Mn4Fe2Sb3 [No. 115]; r²SCAN; energy above the convex hull: 59 meV/atom; cohesive energy: 3.42 eV per atom; N(EF): 0.27 per eV per atom; band-structure Sommerfeld coefficient γ_band: 5.76 mJ/(mol K²); crystal density: 7.20 g/cm^3; E_form (SOC): -0.099 eV per atom
Sc2Zr [No. 12]; r²SCAN; energy above the convex hull: 5 meV/atom; cohesive energy: 4.58 eV per atom; N(EF): 0.81 per eV per atom; band-structure Sommerfeld coefficient γ_band: 5.73 mJ/(mol K²); crystal density: 4.13 g/cm^3
TaNb6W3 [No. 11]; r²SCAN; energy above the convex hull: 30 meV/atom; cohesive energy: 7.06 eV per atom; N(EF): 0.95 per eV per atom; band-structure Sommerfeld coefficient γ_band: 22.3 mJ/(mol K²); crystal density: 12.4 g/cm^3; E_form (SOC): -0.009 eV per atom
NiRhZnGa [Pmmm]; r²SCAN; energy above the convex hull: 30 meV/atom; cohesive energy: 4.09 eV per atom; N(EF): 0.24 per eV per atom; band-structure Sommerfeld coefficient γ_band: 2.28 mJ/(mol K²); crystal density: 9.72 g/cm^3